{"formula": "Pb3ZrSn2O9", "sg": "Cmm2", "xc": "MACE-MPA-0 (machine-learned potential)", "volume of the unit cell [Å³]": 438.4, "number of atoms in the cell": 30}
{"formula": "Hf3S4Te2", "sg": "P-3m1", "xc": "r2SCAN+D3(BJ)", "cell volume [Å³]": 223.8, "number of atoms in the cell": 9}
{"formula": "Ga3Sn5", "sg": "Cmmm", "xc": "r²SCAN", "unit-cell volume (16 atoms) [Å³]": 386.6, "volume per atom [Å³]": 24.16}
{"formula": "Ti4SnC2Se", "sg": "P-6m2", "xc": "PET-OMat-S (machine-learned potential)", "volume of the conventional unit cell [Å³]": 114.4, "number of formula units Z": 1, "volume per atom [Å³]": 14.30}
{"formula": "Ni4GeS4Se", "sg": "R3m", "xc": "r²SCAN", "volume of the conventional unit cell (hexagonal axes) [Å³]": 431.2, "number of atoms in the cell": 30, "volume per atom [Å³]": 14.37}
{"formula": "LaPtNAs", "sg": "P4/nmm", "xc": "PET-OMat-S (machine-learned potential)", "volume of the unit cell [Å³]": 148.9, "number of atoms in the cell": 8, "volume per atom [Å³]": 18.62}
{"formula": "SrSbNO2", "sg": "I4/mcm", "xc": "PBEsol", "volume of the conventional unit cell [Å³]": 260.8, "number of formula units Z": 4, "volume per atom [Å³]": 13.04}
{"formula": "SrBiO3", "sg": "P21/c", "xc": "r²SCAN", "cell volume [Å³]": 311.2, "number of formula units Z": 4, "volume per atom [Å³]": 15.56}
{"formula": "Sr2PtH6", "sg": "Fm-3m", "xc": "r²SCAN", "cell volume (Z = 4) [Å³]": 449.3, "volume per atom [Å³]": 12.48}
{"formula": "SrCuAsF", "sg": "P4/nmm", "xc": "r²SCAN", "unit cell volume (8 atoms) [Å³]": 145.0}
{"formula": "Au2ZnGe", "sg": "Fm-3m", "xc": "r²SCAN", "cell volume V [Å³]": 273.7, "number of formula units Z": 4}
{"formula": "Y2PtIn", "sg": "P4/mmm", "xc": "r²SCAN", "volume of the conventional unit cell (4 atoms) [Å³]": 95.40, "volume per atom [Å³]": 23.85}
{"formula": "In2GaP2As", "sg": "I4mm", "xc": "revTPSS", "volume of the unit cell [Å³]": 241.2, "number of formula units Z": 2, "volume per atom [Å³]": 20.10}
{"formula": "ZrNiRhGa", "sg": "I-4m2", "xc": "r²SCAN", "unit cell volume (Z = 2) [Å³]": 118.6}
{"formula": "Cs2TlUCl6", "sg": "P21/c", "xc": "r2SCAN+rVV10", "unit cell volume (20 atoms) [Å³]": 718.8}
{"formula": "BaPbTe2", "sg": "R-3m", "xc": "PBEsol", "unit-cell volume (hexagonal axes) [Å³]": 451.3, "number of atoms in the cell": 12, "volume per atom [Å³]": 37.60}
{"formula": "TaCrSiC3", "sg": "P3m1", "xc": "PET-OMat-S (machine-learned potential)", "volume of the conventional unit cell (Z = 1) [Å³]": 70.97, "volume per atom [Å³]": 11.83}
{"formula": "TaNbN2", "sg": "Pmc21", "xc": "PET-OMat-S (machine-learned potential)", "unit cell volume (8 atoms) [Å³]": 105.7}
{"formula": "YCo2B4", "sg": "Immm", "xc": "r²SCAN", "unit cell volume (Z = 2) [Å³]": 137.6, "volume per atom [Å³]": 9.830}
{"formula": "CoIn3", "sg": "P42/mnm", "xc": "PET-MAD-S 1.6 (machine-learned potential)", "unit cell volume (16 atoms) [Å³]": 326.8}
{"formula": "glaserite K3Na(SO4)2", "xc": "r²SCAN", "unit cell volume (14 atoms) [Å³]": 202.3}
{"formula": "LaIn3", "sg": "Pm-3m", "xc": "r²SCAN", "cell volume V (4 atoms) [Å³]": 108.5}
{"formula": "Ti4Nb2HgSn", "sg": "Pmmm", "xc": "r²SCAN", "unit-cell volume (Z = 1) [Å³]": 143.4}
{"formula": "BeCd3Te4", "sg": "I-42m", "xc": "GAM", "volume of the conventional unit cell [Å³]": 546.7, "number of atoms in the cell": 16, "volume per atom [Å³]": 34.17}